compound	space group	case	method	remark	result
Nb$_{3}$Rh in contact with SiGe(110)	-	-	r2SCAN with HSE06 band edges	this method failed its lab check	E$_{c}$ − E$_{F}$ at the interface 0.62 eV; E$_{F}$ − E$_{v}$ at the interface 0.41 eV
BaCa2Ti2H14	I4/mmm	holes	r2SCAN + spin-orbit coupling	-	Seebeck coefficient (1e+18 cm⁻³ doping, 600 K) 664 μV/K; Seebeck coefficient (1e+19 cm⁻³ doping, 600 K) 466 μV/K; Seebeck coefficient (1e+20 cm⁻³ doping, 600 K) 268 μV/K; Seebeck coefficient (1e+21 cm⁻³ doping, 600 K) 80 μV/K
cubic intermetallic CaAg$_{4}$Bi	No. 216	-	r²SCAN	-	NN Ag–Ag separation 2.82 Å; d$_{NN}$(Ca–Ag) 3.32 Å; d$_{NN}$(Ag–Bi) 3.33 Å
cubic intermetallic CaTl$_{3}$	No. 221	-	r²SCAN	-	D(E$_{F}$) with spin-orbit interaction 0.31 per eV per atom
cubic vanadium cobalt germanide (V$_{6}$CoGe)	No. 200	-	r²SCAN	-	plasma energy 2.24 eV; rms Fermi velocity ⟨v_F²⟩^(1/2) 1.38 ×10⁵ m/s; resistivity–mean free path product (ρλ) 15.4 ×10⁻¹⁶ Ω m²
rhombohedral Ni$_{2}$FeSbO$_{6}$	No. 146	-	r2SCAN+U	-	heat of formation -1.51 eV per atom
SrLuMgGa2Se6F	P312	-	r2SCAN+rVV10	-	bulk modulus B$_{0}$ 48 GPa
LaNiSi2	Cmmm	-	r²SCAN	-	ρλ product along the least favorable axis 36.4 ×10⁻¹⁶ Ω m²
Zr2TiCo6Sn3	Immm	-	vdW-DF-cx	-	magnetization M 0.51 μB/atom
CaTiF5	Immm	-	r²SCAN	not the ground state	ρ 2.814 g cm⁻³; mean nearest-neighbour distance 1.993 Å; cell parameter a 3.940 Å; b 6.638 Å; unit-cell parameter c 8.256 Å; average distance from the Ti site to its 6 nearest neighbors 1.965 Å
Ba2Zr2O5	P4/mmm	-	HSE	-	theoretical energy band gap 0.00 eV
trigonal B$_{2}$SbAs	No. 156	-	r²SCAN	-	theoretical energy band gap 0.72 eV